Simulation summary

According to DFT-PBEsol, LiTiPtAl (F-43m) (on the lattice of LiTiPtGa) has a calculated smallest valence-to-conduction band gap at the same k-point of 1.501 eV.
According to DFT-HSE06, Cd6PbS3Te4 (R3m) has a calculated smallest valence-to-conduction band gap at the same k-point of 0.616 eV.
At the DFT-r2SCAN level, Cd2HgSeTe2 (Cm) (+2.25% shear strain between [001] and [010]) shows a calculated smallest valence-to-conduction band gap at the same k-point of 0.439 eV.
At the DFT-HSE06 level, Na2LiRhH6 (P-3m1) (+1.6% biaxial strain in the (0001) plane) shows a calculated smallest valence-to-conduction band gap at the same k-point of 4.313 eV, an E_strain of 1.084 meV per atom and an average in-plane stress (tensile positive) of 0.903 GPa.